When CsLiSnTe$_{2}$ (cesium lithium tin telluride) (space group C2/m) is calculated with r2SCAN+rVV10, the magnitude of the Li quadrupole coupling constant is 0.030 MHz, the highest-frequency Li NQR line is 0.016 MHz, the EFG V$_{zz}$ (Sn) is -15.8 ×10²¹ V/m² and the asymmetry parameter of the electric field gradient at Sn is 0.06.
When SrFe12B6 (space group R-3m) is calculated with r2SCAN meta-GGA, the magnitude of the B quadrupole coupling constant is 0.850 MHz and the highest-frequency B NQR line is 0.439 MHz.
When C$_{10}$H$_{8}$BrN (space group P2$_{1}$/c) is calculated with r2SCAN+rVV10, the magnitude of the Br quadrupole coupling constant is 543 MHz and the highest-frequency Br NQR line is 272 MHz.
When HfZrBiP (space group P63mc) is calculated with r2SCAN meta-GGA, the magnitude of the Zr quadrupole coupling constant is 5.39 MHz, the highest-frequency Zr NQR line is 1.62 MHz, the EFG V$_{zz}$ (Bi) is -14.0 ×10²¹ V/m², the asymmetry parameter of the electric field gradient at Bi is 0.00, the magnitude of the Bi quadrupole coupling constant is 143 MHz and the highest-frequency Bi NQR line is 23.8 MHz.
We ran r2SCAN meta-GGA on Al3 Ir2 Ni1 Ti1 Zr2 (space group Amm2) and found that its magnitude of the Ti quadrupole coupling constant is 22.0 MHz, its highest-frequency Ti NQR line is 4.68 MHz, its EFG V$_{zz}$ (Ni) is 3.21 ×10²¹ V/m², its asymmetry parameter of the electric field gradient at Ni is 0.08, its magnitude of the Ni quadrupole coupling constant is 12.6 MHz and its highest-frequency Ni NQR line is 6.30 MHz.
We ran r2SCAN meta-GGA on Sc4MgRu2Ga (space group R-3m) and found that its magnitude of the Ru quadrupole coupling constant is 15.6 MHz, its highest-frequency Ru NQR line is 4.69 MHz, its EFG V$_{zz}$ (Ga) is 0.23 ×10²¹ V/m², its asymmetry parameter of the electric field gradient at Ga is 0.00, its magnitude of the Ga quadrupole coupling constant is 0.972 MHz and its highest-frequency Ga NQR line is 0.486 MHz.
We ran r2SCAN meta-GGA on TiCoRuZn (space group P4mm) and found that its magnitude of the Co quadrupole coupling constant is 18.4 MHz, its highest-frequency Co NQR line is 3.94 MHz, its EFG V$_{zz}$ (Ru) is -0.71 ×10²¹ V/m², its asymmetry parameter of the electric field gradient at Ru is 0.00, its magnitude of the Ru quadrupole coupling constant is 7.91 MHz and its highest-frequency Ru NQR line is 2.37 MHz.
When the Ba-Mg-Zn-In compound Ba$_{2}$MgZn$_{3}$In$_{4}$ (space group P-4m2) is calculated with r2SCAN meta-GGA, the magnitude of the Mg quadrupole coupling constant is 3.52 MHz and the highest-frequency Mg NQR line is 1.06 MHz.